We ran HSE on C13H13AgN2O2S (space group P-1) and found that its calculated band gap is 3.62 eV.
We ran r²SCAN on SnSrSi3O9 (space group P-6c2) and found that its stiffness coefficient c11 is 184 GPa, its stiffness coefficient c12 is 72.9 GPa, its stiffness coefficient c13 is 88.3 GPa, its stiffness coefficient c33 is 219 GPa and its stiffness coefficient c44 is 53.9 GPa.
We ran r2SCAN+U on IrCr2FeO8 (space group Cmmm) (remark: metallic, and in good metals electrons carry most of the heat) and found that its Pugh's ratio B/G is 2.29, its longitudinal wave velocity is 7.25 km/s, its shear wave velocity is 3.81 km/s, its mean sound velocity v_m is 4.26 km/s, its θ_D is 588 K and its theoretical minimum κ_L is 1.8 W/mK.
When a H interstitial (H_i) in LiCsSO4 (space group Pnma) is calculated with HSE (remark: The perfect crystal gains by a distortion that a defect or a carrier set off in another calculation, so it is probably unstable at 0 K, and these numbers are for the undistorted form), the transition level ε(+1/-1) measured from the VBM is 4.60 eV and the transition level ε(+1/-1) measured down from the CBM is 2.52 eV.